Calculations on BaPr2MnS5 [No. 140] with r2SCAN meta-GGA yield a percent a-axis strain at 1% volumetric strain of 0.33 and a linear strain along c (%) per 1% increase in volume of 0.34.
With r2SCAN meta-GGA, we obtain for CaCu6As2 [No. 123] a bare intraband plasma frequency ħω_p of 5.29 eV, a smallest eigenvalue of the unscreened plasma frequency tensor of 5.24 eV, an energy of the lowest-lying plasmon of 14.86 eV, a plasmonic quality factor −ε_1/ε_2 at 633 nm of 0.35, a percentage of solar radiation absorbed by an opaque slab of 41 % and a fraction of daylight transmitted by a 10-nm-thick film of 38 %.
Calculations on a P atom occupying a N lattice site (next to 3 Ga and 1 In) in InGa3N2As2 [No. 160] (1 in 8) with HISS yield a calculated E_LUMO − E_HOMO of 0.053 eV.
Calculations on KNiIrBr6 [No. 149] with r²SCAN+U+rVV10 yield a K 3p electron count per atom (filled states) of 6.0, a barycentre of the filled part of the K 3p band referenced to the valence band edge E_v of -13.07 eV, a Ni 3d electron count per atom (filled states) of 8.3, a barycentre of the filled part of the Ni 3d band referenced to the valence band edge E_v of -4.01 eV, an Ir 5d electron count per atom (filled states) of 7.6 and a barycentre of the filled part of the Ir 5d band referenced to the valence band edge E_v of -2.08 eV.
With r2SCAN meta-GGA, we obtain for EuPd3B [No. 221] an electric field gradient V_zz at Eu of 0.00 ×10²¹ V/m², an electric field gradient V_zz at Pd of -6.94 ×10²¹ V/m², an asymmetry parameter of the electric field gradient at Pd of 0.00, a Pd NQCC (absolute value) of 111 MHz, a highest-frequency Pd NQR line of 33.2 MHz and an electric field gradient V_zz at B of 0.01 ×10²¹ V/m².
With r²SCAN+rVV10, we obtain for K2SnP2 [No. 72] a formation energy per atom of -0.47 eV per atom.
With r2SCAN meta-GGA, we obtain for Sr2MgPt3Si4 [No. 115] a product of resistivity and electron mean free path along the least favourable axis of 26.3 ×10⁻¹⁶ Ω m².
Calculations on SnGe3 [No. 160] with HSE06 hybrid DFT yield an electronic DOS in a window of about ±0.4 eV centered on the Fermi energy of 0.043 states/eV per atom.
Calculations on Ca2AgScSe4 [No. 10] with r²SCAN shifted to the HSE06 gap yield a calculated excess of the optical onset over the energy gap of 1.10 eV, an energy at which direct absorption first reaches 10 per micrometre of 2.65 eV, an α_direct at λ = 589 nm of 0.25 per μm and an ideal solar cell efficiency for a 0.5 μm thick absorber with direct absorption only of 10.4 %.
With r²SCAN+rVV10, we obtain for fcc Rh(110) deposited on ε-Cu15Si4(110) a work of separation per unit area of 4.56 J m-2, a shortest film–substrate distance of 2.26 angstrom and a Φ(film) − Φ(substrate) of 0.04 eV.
With r2SCAN meta-GGA, we obtain for the (101) Pd2Sn surface [No. 62] (outermost layer Pd, subsurface Sn and 2 Pd) a work function φ of 4.55 eV.
Calculations on PdRhIrO6 [No. 163] with r2SCAN meta-GGA yield a product of resistivity and electron mean free path along the least favourable axis of 62.1 ×10⁻¹⁶ Ω m² and a charge-current spin polarization P_j of -97 %.